Calculated properties

ordered PbZr0.25Ti0.75O3 (I4mm)
functional: r2SCAN meta-GGA
rms displacement at 298 K (Pb, c): 0.088 Å
rms displacement at 298 K (Pb, perpendicular to c): 0.103 Å
rms displacement at 298 K (Zr, c): 0.080 Å
rms displacement at 298 K (Zr, perpendicular to c): 0.060 Å
rms displacement at 298 K (Ti, c): 0.078 Å
rms displacement at 298 K (Ti, perpendicular to c): 0.068 Å

Ag5BS4 (Pmmn)
functional: r2SCAN meta-GGA
rms displacement at 298 K (S, a): 0.109 Å
rms displacement at 298 K (S, b): 0.120 Å
rms displacement at 298 K (S, c): 0.108 Å

Ca2PtAlO6 (P21/c)
functional: r2SCAN meta-GGA
rms displacement at 298 K (Al, a): 0.062 Å
rms displacement at 298 K (Al, b): 0.062 Å
rms displacement at 298 K (Al, c): 0.061 Å
rms displacement at 298 K (O, a): 0.074 Å
rms displacement at 298 K (O, b): 0.076 Å
rms displacement at 298 K (O, c): 0.075 Å

MgRuO4 (P21/c)
functional: r2SCAN meta-GGA
rms displacement at 298 K (O, a): 0.076 Å
rms displacement at 298 K (O, b): 0.080 Å
rms displacement at 298 K (O, c): 0.076 Å

CuMnVS4 (Imma)
functional: r2SCAN meta-GGA
rms displacement at 298 K (V, a): 0.102 Å
rms displacement at 298 K (V, b): 0.087 Å
rms displacement at 298 K (V, c): 0.082 Å
rms displacement at 298 K (S, a): 0.082 Å
rms displacement at 298 K (S, b): 0.083 Å
rms displacement at 298 K (S, c): 0.084 Å

barium hydroxide chloride (Ba(OH)Cl) (Pnma)
functional: r2SCAN meta-GGA
rms displacement at 298 K (Ba, a): 0.101 Å
rms displacement at 298 K (Ba, b): 0.116 Å
rms displacement at 298 K (Ba, c): 0.130 Å
rms displacement at 298 K (O, a): 0.112 Å
rms displacement at 298 K (O, b): 0.129 Å
rms displacement at 298 K (O, c): 0.133 Å

iron(II) hydrazinium sulfate (Fe(N2H5)2(SO4)2) (P-1)
functional: r2SCAN+U+rVV10
rms displacement at 298 K (H, a): 0.189 Å
rms displacement at 298 K (H, b): 0.188 Å
rms displacement at 298 K (H, c): 0.195 Å
rms displacement at 298 K (S, a): 0.093 Å
rms displacement at 298 K (S, b): 0.103 Å

BaSr2GaO4F (I4/mcm)
functional: r2SCAN meta-GGA
rms displacement at 298 K (O, c): 0.085 Å
rms displacement at 298 K (O, perpendicular to c): 0.099 Å
rms displacement at 298 K (F, c): 0.111 Å
rms displacement at 298 K (F, perpendicular to c): 0.090 Å

SrInAlTe4 (P4/nbm)
functional: r2SCAN+rVV10
rms displacement at 298 K (Te, c): 0.115 Å
rms displacement at 298 K (Te, perpendicular to c): 0.120 Å

KGdGeS4 (P21)
functional: r2SCAN+rVV10
rms displacement at 298 K (Ge, a): 0.093 Å
rms displacement at 298 K (Ge, b): 0.101 Å
rms displacement at 298 K (Ge, c): 0.108 Å
rms displacement at 298 K (S, a): 0.109 Å
rms displacement at 298 K (S, b): 0.123 Å
rms displacement at 298 K (S, c): 0.116 Å

BaDy2S4 (Pnma)
functional: r2SCAN+rVV10
rms displacement at 298 K (Ba, a): 0.093 Å
rms displacement at 298 K (Ba, b): 0.085 Å
rms displacement at 298 K (Ba, c): 0.095 Å
rms displacement at 298 K (Dy, a): 0.089 Å
rms displacement at 298 K (Dy, b): 0.079 Å
rms displacement at 298 K (Dy, c): 0.084 Å

Na2Zn(SO4)2·4H2O (P21/c)
functional: r2SCAN meta-GGA
rms displacement at 298 K (O, a): 0.124 Å
rms displacement at 298 K (O, b): 0.128 Å
rms displacement at 298 K (O, c): 0.127 Å